DFT results

cubic perovskite rubidium cadmium fluoride; PBE+SOC; cell volume 90.80 Å³; number of formula units Z 1; volume per atom 18.16 Å³